We ran HSE06 on LaPdGa2Al4 (P4/mmm) and found that its ΔHf is -0.71 eV/atom.
When La3AsNS (P21/m) is calculated with HSE06, the calculated bandgap is 0.00 eV.
When ZnLaPtAu (R3m) (same cell size and shape as MgLaPtAu) is calculated with vdW-DF-C09, the density of states within about 0.2 eV of the Fermi energy is 0.462 states/eV per atom and the mean carrier speed at the Fermi energy is 5.988 10⁵ m/s.
When TmAgS2 (I41md) is calculated with HSE06 (remark: 4f levels left out), the calculated bandgap is 1.89 eV.
When Pt2Ag3 (R-3m) is calculated with EAM (force field), the incompressibility is 159 GPa.
We ran r2SCAN on ZrNiGa (P-62m) and found that its Δa/a0 in percent at a ΔV/V0 of 1% is 0.33 and its Δc/c (%) per 1% ΔV/V is 0.34.
When CaAuZn2Ga (Imm2) is calculated with r2SCAN, the Au–Zn nearest-neighbor distance is 2.53 angstrom, the nearest-neighbour Zn–Zn distance is 2.53 angstrom, the Zn–Ga nearest-neighbor distance is 2.54 angstrom and the Ca–Au nearest-neighbor distance is 3.19 angstrom.
When Mo2P (dimolybdenum phosphide) (Pnnm) is calculated with r2SCAN, the ΔHf is -0.41 eV/atom.
When DyTiGe (P4/nmm) is calculated with r2SCAN (remark: metallic, and in good metals electrons carry most of the heat), the bulk-to-shear modulus ratio is 1.56, the vl is 4.80 km s⁻¹, the vt is 2.82 km s⁻¹, the Debye velocity is 3.13 km s⁻¹, the ΘD is 338 K and the lower limit of lattice thermal conductivity is 0.77 W/(m·K).
When YPt2Li (I4/mmm) is calculated with PBEsol, the density of states within about 0.2 eV of the Fermi energy is 0.408 states/eV per atom, the mean carrier speed at the Fermi energy is 6.248 10⁵ m/s, the G_VRH is 31.98 GPa, the Young's modulus E in the Hill approximation is 87.72 GPa, the elastic stiffness c11 is 141.4 GPa and the elastic stiffness c12 is 80.83 GPa.
We ran r²SCAN+rVV10 on BaAgSn2S4 (Cmcm) and found that its Ag 4d PDOS at EF (states/eV/Ag atom) is 0.054, its Ba 5d PDOS at EF (states/eV/Ba atom) is 0.12, its Sn 5s PDOS at EF (states/eV/Sn atom) is 0.43, its Sn 5p PDOS at EF (states/eV/Sn atom) is 0.091 and its S 3p PDOS at EF (states/eV/S atom) is 0.37.
We ran r²SCAN+rVV10 on the BiOBr monolayer/Sc(0001) interface and found that its Wad (unrelaxed) is 1.301 J m-2, its vertical distance between the monolayer and the surface is 2.239 angstrom, its work function Φ of the contact is 3.864 eV and its change in vacuum level upon adsorption of the 2D material is 0.291 eV.
We ran r²SCAN+U on CuCr(PO4)2 (P21/m) and found that its oxygen 2p occupation number per atom is 5.0 and its band center ε_2p − E_VBM of occupied O states is -3.50 eV.
We ran r2SCAN on Sr2ZnN2 (I4/mmm) (temperature: 600 K) and found that its median mean free path of heat carriers is 10 nm, its median speed of heat-carrying phonons is 2.5 km s⁻¹ and its median heat-carrier lifetime is 4.4 ps.
We ran r²SCAN+rVV10 on CsMgBr3 (cesium magnesium bromide) (P63/mmc) and found that its Mg NQCC (absolute value) is 0.775 MHz, its highest ν_NQR(Mg) is 0.232 MHz, its principal EFG component Vzz at the Br site is -10.3 ×10²¹ V/m², its electric field gradient asymmetry η at the bromine nucleus is 0.41, its Br NQCC (absolute value) is 77.1 MHz and its highest ν_NQR(Br) is 39.6 MHz.
We ran LAK on HfPt2Ni (P4/mmm) (remark: doubtful: it includes the strain energy of another functional's geometry) and found that its ΔHf is -0.93 eV/atom.
When a magnesium-on-lithium substitution (Mg_Li) in LiCuCO3 (P21/c) is calculated with r²SCAN with HSE06 band edges, the (-/+) level relative to the valence band maximum is 2.41 eV and the (-/+) level's depth below the conduction band minimum is 1.16 eV.
When LaAu3Al3 (Pmmn) is calculated with r2SCAN, the maximum ρλ over the transport axes is 22.2 ×10⁻¹⁶ Ω m².
When Hf3Co2Cu (P4/mmm) is calculated with r2SCAN, the incompressibility is 145 GPa.
We ran r2SCAN on Rb2Ti6O13 (rubidium hexatitanate) (C2/m) and found that its max. phonon frequency is 934 cm-1, its highest LO phonon frequency at Γ is 934 cm-1, its mean phonon frequency is 366 cm-1, its θD (from mean phonon frequency) is 702 K, its maximum phonon gap is 0 cm-1 and its ZPE is 68.0 meV per atom.
We ran r2SCAN on Y3Ag2Si3 (Cmcm) and found that its yttrium 4d occupation number per atom is 2.2, its occupied Y 4d band centre relative to EF is -2.49 eV, its silver 4d occupation number per atom is 9.7, its occupied Ag 4d band centre relative to EF is -5.83 eV, its silicon 3p occupation number per atom is 3.2 and its occupied Si 3p band centre relative to EF is -3.01 eV.
We ran r2SCAN on MnCu8 (I4/mmm) and found that its stiffness coefficient c11 is 247 GPa, its stiffness coefficient c12 is 71.4 GPa, its stiffness coefficient c13 is 133 GPa, its stiffness coefficient c33 is 188 GPa, its stiffness coefficient c44 is 88.7 GPa and its stiffness coefficient c66 is 26.4 GPa.
When the silver vacancy (V_Ag) in YAgTe2 (P-421m) is calculated with HSE06, the (-/0) level relative to the valence band maximum is 0.02 eV and the (-/0) level's depth below the conduction band minimum is 1.43 eV.
We ran r²SCAN+U on ZnNiFeF6 (P42nm) and found that its electron effective mass is 0.50 m₀.
When P4/nmm PrSF(001) on Fd-3m Ge(100), fit 2 is calculated with r²SCAN+rVV10, the interface separation energy is 0.917 J m-2, the minimum atom–atom distance between film and substrate is 2.42 angstrom and the interface dipole is 0.0204 eV.
When Mn2O3(OH) (Pmc21) is calculated with r²SCAN+U, the O–H nearest-neighbor distance is 0.99 angstrom and the Mn–O nearest-neighbor distance is 1.86 angstrom.
We ran r2SCAN on CrZn12 (I4/mmm) and found that its average atomic basin volume of chromium from Bader analysis is 15.3 Å3 and its average atomic basin volume of zinc from Bader analysis is 14.5 Å3.
When Cd(BF4)Br (C2/m) is calculated with r²SCAN+rVV10, the energy separation between the two highest valence bands is 0.00 eV.
We ran r²SCAN+rVV10 with HSE06 band edges on the gallium vacancy (V_Ga) in YGaS3 (Ama2) (remark: further charges may be stable) and found that its (+/3+) level relative to the valence band maximum is 0.33 eV, its (+/3+) level's depth below the conduction band minimum is 2.52 eV, its (-/+) level relative to the valence band maximum is 1.46 eV, its (-/+) level's depth below the conduction band minimum is 1.39 eV, its (2-/-) level relative to the valence band maximum is 2.01 eV and its (2-/-) level's depth below the conduction band minimum is 0.83 eV.
When TiSnSe4 (C2/m) is calculated with r²SCAN+rVV10, the occupied Se 4p band centre relative to EF is -2.36 eV.
When Gd2Cl5 (P21/m) is calculated with r²SCAN+rVV10 shifted to the HSE06 gap, the static index of refraction (electronic only) is 2.22, the ε_inf is 4.92, the refractive index n (λ = 589 nm) is 2.47, the birefringence Δn at long wavelengths is 0.332, the birefringence (λ = 589 nm) is 1.016 and the direct optical absorption onset E_onset at 1 μm⁻¹ is 1.50 eV.
When RhPtGa2 (P4/mmm) is calculated with r2SCAN, the cell volume per atom is 14.2 Å³ per atom.